crystal & symmetry & method & result \\
\hline
lead sulfide PbS$_2$ & #140 & r2SCAN meta-GGA & cell volume V 285.6 Å³; number of formula units Z 4; volume per atom 23.80 Å³ \\
bismuth scandium oxide Bi$_3$ScO$_6$ & #148 & r2SCANh & cell volume V (hexagonal axes, Z = 6) 962.4 Å³ \\